[strained cells' stresses (r2SCAN+rVV10)] rhombohedral ScInSe₂ (space group R3̄m), temperature: 300, bands: hse06, carriers: electrons, doping: 19: longitudinal modulus, as AMSET was given it = 86 GPa
[strained cells' stresses (r2SCAN+rVV10)] monoclinic Mg₃CdSb₄ (space group P2₁), temperature: 300, bands: hse06, carriers: electrons, doping: 19: longitudinal modulus, as AMSET was given it = 71 GPa